Task: estimate the r²SCAN with spin–orbit coupling result for SiB3 (Imma).
Answer: relaxation-time-normalized electrical conductivity of the undoped crystal parallel to the a axis at 900 K 0.00078 ×10¹⁸ per Ω m s, intrinsic electrical conductivity in the b direction divided by the relaxation time at 900 K 0.00063 ×10¹⁸ per Ω m s and intrinsic c-axis conductivity per unit relaxation time (σ_c/τ) at T = 900 K 0.00065 ×10¹⁸ per Ω m s

Q: What does r2SCAN meta-GGA give for AgHg6F12 (R-3)?
A: The Ag 4d projected DOS at the Fermi level (states/eV per Ag atom) is 0.013, the Hg 5d projected DOS at the Fermi level (states/eV per Hg atom) is 0.001 and the F 2p projected DOS at the Fermi level (states/eV per F atom) is 0.025.